| Formula | Symmetry | Theory | Result |
|---|---|---|---|
| CaPtTeO6 | P312 | r2SCAN | O 2p orbital occupancy per atom 5.0; centre of gravity of the occupied O 2p states with respect to the top of the valence band -3.30 eV |
| Cs2RbInF6 | Fm-3m | r2SCAN | In 5p orbital occupancy per atom 0.6; centre of gravity of the occupied In 5p states with respect to the top of the valence band -2.01 eV; F 2p orbital occupancy per atom 5.7; centre of gravity of the occupied F 2p states with respect to the top of the valence band -0.80 eV |
| Nb3Rh2In3 | #189 | r2SCAN | Nb 4d orbital occupancy per atom 4.2; DOS-weighted average of E − E_F over occupied Nb 4d states -2.47 eV; Rh 4d orbital occupancy per atom 8.2; DOS-weighted average of E − E_F over occupied Rh 4d states -3.20 eV; In 5s orbital occupancy per atom 1.0; DOS-weighted average of E − E_F over occupied In 5s states -6.45 eV |
| C9H6BrNO | #14 | r²SCAN+rVV10 | C 2p orbital occupancy per atom 2.8; centre of gravity of the occupied C 2p states with respect to the top of the valence band -4.85 eV; H 1s orbital occupancy per atom 0.7; centre of gravity of the occupied H 1s states with respect to the top of the valence band -6.12 eV; O 2p orbital occupancy per atom 4.1; centre of gravity of the occupied O 2p states with respect to the top of the valence band -5.40 eV |
| K2Tl2Te2Se | #12 | r²SCAN+rVV10 | K 3p orbital occupancy per atom 6.0; DOS-weighted average of E − E_F over occupied K 3p states -14.38 eV; Tl 6s orbital occupancy per atom 1.6; DOS-weighted average of E − E_F over occupied Tl 6s states -5.65 eV; Tl 6p orbital occupancy per atom 1.4; Te 5s orbital occupancy per atom 1.8 |
| Ca2Au | #62 | r2SCAN | Au 5d orbital occupancy per atom 9.8; DOS-weighted average of E − E_F over occupied Au 5d states -4.78 eV |
| Ca2La3Sb3O14 | R-3m | r2SCAN | La 5d orbital occupancy per atom 1.1; centre of gravity of the occupied La 5d states with respect to the top of the valence band -1.81 eV; La 4f orbital occupancy per atom 0.2; centre of gravity of the occupied La 4f states with respect to the top of the valence band -0.77 eV; Sb 5s orbital occupancy per atom 0.7; centre of gravity of the occupied Sb 5s states with respect to the top of the valence band -7.47 eV |
| ZrTi2Ni9 | #166 | r2SCAN | Zr 4d orbital occupancy per atom 3.4; DOS-weighted average of E − E_F over occupied Zr 4d states -3.43 eV; Ti 3d orbital occupancy per atom 2.9; DOS-weighted average of E − E_F over occupied Ti 3d states -2.84 eV; Ni 3d orbital occupancy per atom 8.8; DOS-weighted average of E − E_F over occupied Ni 3d states -2.35 eV |